Crystal	Symmetry	Case	Functional	Volume [Å³/atom]
Ni3Pd3Ge2Si	P-62m	-	DFT-r2SCAN	13.1
Nb2Mo	I4/mmm, #139	nonmagnetic calculation	DFT-r2SCAN	17.1